crystal, symmetry, theory, result
Ti6Sn2Si, P-62m, DFT (r2SCAN), volume of the conventional unit cell 160.9 Å³; number of formula units Z 1; volume per atom 17.88 Å³
CsCdAs, C2/m, r2SCAN+D3(BJ), cell volume 422.8 Å³; number of atoms in the cell 12